crystal	symmetry	case	functional	remark	result
intermetallic Hf₄Mn₂In₅	P2/m, #10	-	DFT-r2SCAN	metallic, and in good metals electrons carry most of the heat	bulk-to-shear modulus ratio 1.66; longitudinal sound velocity vL 4.02 km/s; transverse sound velocity 2.32 km/s; average elastic wave velocity vm 2.58 km/s; T_Debye 280 K; minimum lattice thermal conductivity 0.64 W/m-K
silver zinc gallium selenide (AgZnGaSe₃)	Cm, #8	-	r2SCAN+rVV10	-	splitting of the top two valence bands 0.48 eV
chalcopyrite magnesium silicon phosphide	I4̄2d, #122	As(Si), under the most favorable growth conditions for the defect	r2SCAN with HSE06 band edges	-	formation energy with the Fermi level at midgap 1.00 eV
neodymium thorium sulfide (Nd₂ThS₅)	Pnma, #62	-	DFT-r2SCAN	-	occupation n_5d per Nd atom 1.7; occupation n_6d per Th atom 2.3; occupation n_5f per Th atom 0.7; Th 5f-band center vs. VBM (occupied states) -1.48 eV; occupation n_3p per S atom 4.6; S 3p-band center vs. VBM (occupied states) -2.01 eV
lead vanadium tungsten oxide (PbVWO₆)	C2, #5	-	r2SCAN+U	-	energy above the convex hull 43 meV per atom; density 7.27 g/cm^3
intermetallic BaPt	P6₃/mmc, #194	-	r2SCAN with spin–orbit coupling	The undoped crystal's own electrons and holes change the coefficient by 10 μV/K or more up to 10²¹ per cm³ at 300 K, up to 10²¹ at 600 K and up to 10²¹ at 900 K, and the second set's often at heavier doping and lower temperature too. Those values, of which some even have their sign reversed, hang on the overlap, and on giving electrons and holes the same relaxation time. HSE06 gives these bands no gap	undoped Seebeck coefficient at 300 K -10 μV/K; undoped Seebeck coefficient at 600 K -15 μV/K; undoped Seebeck coefficient at 900 K -15 μV/K
rock-salt holmium monosulfide	-	-	DFT-r2SCAN	-	bare conduction-electron plasma energy Ep 7.21 eV; lowest volume plasmon energy Ep 3.16 eV; photon-energy span of the clear window above the plasmon 0.00 eV; Q_LSP (−ε′/ε″) at 633 nm 4.9; absorptance averaged over the solar spectrum in the opaque limit 18 %; T_vis of a 10 nm film 75 %
Mg4TeSe2S	P-4m2	(100) surface	DFT-r2SCAN	-	surface formation energy 0.50 J/m2
ZrSe	P63/mmc	-	r2SCAN-L	-	formation enthalpy -1.35 eV atom⁻¹
cobalt tin arsenide (Co₂SnAs)	P2₁/c, #14	-	DFT-r2SCAN	-	largest sphere-integrated spin magnetic moment 0.58 Bohr magnetons
intermetallic RhPdSn	Pnma, #62	-	DFT-r2SCAN	-	DOS(EF) 0.58 per eV per atom
β-Ga2O3	C2/m	In on Ga's site next to interstitial H	DFT-HSE06	at or just beyond a band edge in HSE06	(+/−) charge transition level above the VBM 4.36 eV; (+/−) charge transition level below the CBM -0.18 eV
ordered Hf₀.₅Zr₀.₅	C2/m, #12	-	DFT-r2SCAN	-	average volume of hafnium atoms by Bader partitioning 25.1 Å³; average volume of zirconium atoms by Bader partitioning 20.8 Å³
Y3Mg3RhZn2	P-62m	-	DFT-r2SCAN	-	Y 4d projected DOS at the Fermi level (states/eV per Y atom) 2.02; Rh 4d projected DOS at the Fermi level (states/eV per Rh atom) 0.56; Zn 3d projected DOS at the Fermi level (states/eV per Zn atom) 0.019
CsBiNb2O7	Pmc21	at 300 K	DFT-r2SCAN	-	median group velocity vg of the heat carriers in the direction of maximum thermal conductivity 1.8 km/s; median lifetime of phonons carrying heat along the best-conducting direction 7.4 ps
intermetallic Mo₂Cr	Cmcm, #63	-	DFT-r2SCAN	-	logarithmic derivative of the magnetic moment with respect to volume 6.94; bulk modulus (K) 210 GPa
Br₅IK₂Mo	I4mm, #107	-	DFT-PBEsol	-	average volume per atom 31.6 A^3/atom
PdUSe3	Pnma	-	DFT-r2SCAN	-	elastic modulus c11 92.9 GPa; elastic modulus c12 69.4 GPa; elastic modulus c13 49.8 GPa; elastic modulus c22 136 GPa; elastic modulus c23 53.2 GPa; elastic modulus c33 76.2 GPa
yttrium aluminum nitride (YAl₃N₄)	Cm, #8	Al(Y)	DD-RSH-CAM	-	luminescence band width at 300 K for capture of an electron by the defect with charge +1 0.66 eV
intermetallic PdZn₃	I4/mmm, #139	-	DFT-r2SCAN	-	elastic modulus c11 164 GPa; elastic modulus c12 144 GPa; elastic modulus c13 96.6 GPa; elastic modulus c33 187 GPa; elastic modulus c44 69.1 GPa; elastic modulus c66 96.3 GPa
At₂SnY₂	R3̄m, #166	-	r2SCAN+rVV10 shifted to the HSE06 gap	-	calculated absorption onset relative to the band gap 0.58 eV; direct optical absorption onset E_onset at 10 μm⁻¹ 0.96 eV; absorption coefficient at 589 nm from direct transitions 21 per μm; photovoltaic efficiency limit of a 0.5 μm film from direct optical transitions 5.2 %
PSZr₂	R3m, #160	-	DFT-r2SCAN	-	shear modulus G 67 GPa; modulus of elasticity in tension 172 GPa
tungsten aluminum oxide (WAlO₄)	Cmmm, #65	+2% biaxial strain parallel to (001), zero out-of-plane strain	PET-OMAD-S (machine-learned potential)	-	frequency of the lowest Γ-point optical mode (negative values denote imaginary frequencies) 162.7 1/cm
sodium zinc phosphide (NaZnP)	P4/nmm, #129	C(P)	r2SCAN with HSE06 band edges	-	unpaired-spin count for q = 0 1; unpaired-spin count for q = -1 0.00
V3Mo3Si2	R32	Sb substituting for Si, 1 in 8	DFT-r2SCAN	-	density of states within about 0.4 eV of the Fermi energy 0.465 states/eV per atom
Y2Ga5Al	I4/mmm	-	DFT-r2SCAN	-	average volume per atom 19.1 A^3/atom
2H-tungsten diselenide	-	nearest-neighbor Hᵢ–O(Se) pair	DFT-HSE06	shallow levels aren't counted	highest stable q 1 e; lowest stable q -1 e
intermetallic Ba₆MgCu₂	Immm, #71	-	DFT-r2SCAN	-	average volume per atom 43.8 A^3/atom
Se₀.₄₇S₀.₃₄Sb₀.₁₉ glass	-	-	r2SCAN+rVV10	a learned potential made the glass; this method failed its lab check; its conductivities tend to be low	Allen–Feldman thermal conductivity κAF at T = 100 K 0.129 W/m-K; Allen–Feldman thermal conductivity κAF at T = 150 K 0.135 W/m-K; Allen–Feldman thermal conductivity κAF at T = 200 K 0.138 W/m-K; Allen–Feldman thermal conductivity κAF at T = 250 K 0.139 W/m-K; Allen–Feldman thermal conductivity κAF at T = 400 K 0.141 W/m-K; Allen–Feldman thermal conductivity κAF at T = 500 K 0.141 W/m-K
intermetallic MgPd₆Au₈	R3̄, #148	-	DFT-r2SCAN	-	average volume of magnesium atoms by Bader partitioning 5.1 Å³; average volume of palladium atoms by Bader partitioning 16.8 Å³; average volume of gold atoms by Bader partitioning 18.1 Å³
Ba3NbO6	P1	start: r²SCAN	spin-polarised G₀W₀@r2SCAN (with r2SCAN+U's spin-orbit coupling added)	-	r2SCAN+G0W0 band gap with SOC 2.57 eV; splitting between majority- and minority-spin CBMs in r²SCAN-based G0W0 with spin-orbit interaction 2.72 eV; spin-orbit-corrected offset of the lowest empty d level above EC in single-shot GW starting from r2SCAN 2.71 eV
O₃SY₃	R3̄, #148	conduction electrons	HSE06 with spin–orbit coupling	-	Seebeck coefficient at 300 K and a carrier concentration of 1e+18 cm⁻³ -461 μV/K; Seebeck coefficient at 300 K and a carrier concentration of 1e+19 cm⁻³ -273 μV/K; Seebeck coefficient at 300 K and a carrier concentration of 1e+20 cm⁻³ -129 μV/K; Seebeck coefficient at 300 K and a carrier concentration of 1e+21 cm⁻³ -27 μV/K